crystal	symmetry	system	functional	remark	result	lab value
TiGe	Pnma	spin polarization neglected	r²SCAN	-	volumetric mass density 6.28 g/cc; cohesive energy 4.91 eV atom⁻¹; total DOS at the Fermi energy 0.218 per eV per atom	TiGe (orthorhombic, Pmm2): density = 5.86 g/cm³
Ni-B-Ta glass (38 at.% B and 12 at.% Ta, balance Ni)	-	-	r²SCAN	a learned potential made the glass	specific mass 9.54 g/cc	-
amorphous Zr42Hf25Ti25Ta8 oxide	-	-	r²SCAN+rVV10	a learned potential made the glass	specific mass 6.25 g/cc	-
Sr2Hf7O16	R-3	-	r²SCAN	-	volumetric mass density 8.92 g/cc; energy relative to the most stable decomposition products 4 meV per atom; cohesive energy 7.48 eV atom⁻¹	-